* CrPdLaO6 in No. 163: r²SCAN bandgap pressure coefficient αP -3.2 meV/GPa, calculated band gap volume deformation potential 0.47 eV, calculated direct-gap volume deformation potential aV 0.57 eV, logarithmic volume derivative of the magnetic moment 0.69, incompressibility K 145 GPa
* SnScAgS4 in No. 74: r²SCAN bandgap pressure coefficient αP 17.0 meV/GPa, calculated band gap volume deformation potential -1.21 eV, calculated direct-gap volume deformation potential aV -1.35 eV, incompressibility K 71.3 GPa
* gamma-calcium metaphosphate in No. 9: r²SCAN bandgap pressure coefficient αP 49.9 meV/GPa, calculated band gap volume deformation potential -3.15 eV, calculated direct-gap volume deformation potential aV -3.43 eV, incompressibility K 63.2 GPa
* ReSm2O5 in No. 85: r²SCAN (remark: 4f levels left out) bandgap pressure coefficient αP -1.4 meV/GPa, calculated band gap volume deformation potential 0.20 eV, calculated direct-gap volume deformation potential aV 0.20 eV, incompressibility K 144 GPa
* Sn2Ti3O10 in No. 35: r²SCAN bandgap pressure coefficient αP 10.0 meV/GPa, calculated band gap volume deformation potential -2.19 eV, calculated direct-gap volume deformation potential aV -2.19 eV, incompressibility K 218 GPa
* Y2VO8P in No. 119: r²SCAN bandgap pressure coefficient αP 13.4 meV/GPa, calculated band gap volume deformation potential -1.86 eV, calculated direct-gap volume deformation potential aV -1.86 eV, incompressibility K 138 GPa
* Ti2Ni2AlBi in I-42d: r²SCAN bandgap pressure coefficient αP 6.2 meV/GPa, calculated band gap volume deformation potential -0.79 eV, calculated direct-gap volume deformation potential aV -0.79 eV, incompressibility K 128 GPa
* InGeSbO6 in No. 102: r²SCAN bandgap pressure coefficient αP 51.7 meV/GPa, calculated band gap volume deformation potential -10.8 eV, calculated direct-gap volume deformation potential aV -10.8 eV, incompressibility K 209 GPa
* Ba2SrB2S6 in C2/m: r2SCAN+rVV10 bandgap pressure coefficient αP -12.3 meV/GPa, calculated band gap volume deformation potential 0.52 eV, calculated direct-gap volume deformation potential aV 0.20 eV, incompressibility K 41.9 GPa
* Ni11Zn2O13 in No. 71: r2SCAN+U bandgap pressure coefficient αP 28.7 meV/GPa, calculated band gap volume deformation potential -6.02 eV, calculated direct-gap volume deformation potential aV -5.94 eV, logarithmic volume derivative of the magnetic moment 0.12, incompressibility K 210 GPa
* Ca2Sr2P2O in No. 139: r²SCAN bandgap pressure coefficient αP -30.4 meV/GPa, calculated band gap volume deformation potential 1.86 eV, calculated direct-gap volume deformation potential aV 1.86 eV, incompressibility K 61.2 GPa
* Mn2MgGe4O12 in No. 5: r2SCAN+U bandgap pressure coefficient αP 15.6 meV/GPa, calculated band gap volume deformation potential -1.78 eV, calculated direct-gap volume deformation potential aV -1.58 eV, logarithmic volume derivative of the magnetic moment 0.15, incompressibility K 114 GPa
* V4MgO8 in No. 5: r2SCAN+U bandgap pressure coefficient αP -28.5 meV/GPa, calculated band gap volume deformation potential 3.74 eV, calculated direct-gap volume deformation potential aV 3.02 eV, logarithmic volume derivative of the magnetic moment 0.26, incompressibility K 131 GPa
* C7H6ClN5Zn in No. 9: r2SCAN+rVV10 bandgap pressure coefficient αP -200 meV/GPa, calculated band gap volume deformation potential 3.21 eV, calculated direct-gap volume deformation potential aV 3.21 eV, incompressibility K 16.0 GPa
* AuNbP2O8 in No. 12: r²SCAN bandgap pressure coefficient αP 8.0 meV/GPa, calculated band gap volume deformation potential -0.11 eV, incompressibility K 13.6 GPa
* AlBaSiH in No. 156: r²SCAN bandgap pressure coefficient αP 0.6 meV/GPa, calculated band gap volume deformation potential -0.03 eV, calculated direct-gap volume deformation potential aV -0.70 eV, incompressibility K 51.0 GPa